Simulation summary

* Y₆WO₁₂ (112̄0) covered by β-MoTe₂ (001): r2SCAN+rVV10 shortest distance across 3.15 Å, interface dipole 0.52 eV
* BaMnGa₃ intermetallic (Pm3̄m): DFT-r2SCAN plasma frequency 1.50 eV, rms Fermi velocity 4.94 ×10⁵ m/s, resistivity times mean free path 110 ×10⁻¹⁶ Ω m²